First-principles data

Q: What does WC give for AlInPd2 (space group No. 123)?
A: The unit cell volume is 62.84 Å³, the number of formula units Z is 1 and the volume per atom is 15.71 Å³.

Task: estimate the PBEsol result for HfTiSr2O6 (space group No. 225).
Answer: unit cell volume 509.7 Å³, number of atoms in the cell 40 and volume per atom 12.74 Å³

Task: estimate the r2SCAN result for SnNi2Ti2 (space group No. 127).
Answer: unit cell volume (Z = 2) 147.4 Å³ and volume per atom 14.74 Å³

Task: estimate the GFN1-xTB (tight binding) result for Ge4Si3C (space group No. 8).
Answer: unit cell volume 326.9 Å³, number of atoms in the cell 16 and volume per atom 20.43 Å³